LaFeSn [P4/nmm] | r²SCAN+SOC | orbital moments (spins along a, Fe): 0.074 μB
Ni2MnGe [P4/mmm] | r²SCAN+SOC | orbital moments (spins along a, Ni): 0.027 μB | orbital moments (spins along c, Ni): 0.037 μB
Hf2CoGa [P21/m] | r²SCAN+SOC | orbital moments (spins along b, Co): 0.060 μB
Zr3VTe8 [C2/m] | r²SCAN+SOC | orbital moments (spins along a, V): -0.029 μB
MnP-type iron monoarsenide | r²SCAN+SOC | orbital moments (spins along b, Fe): 0.047 μB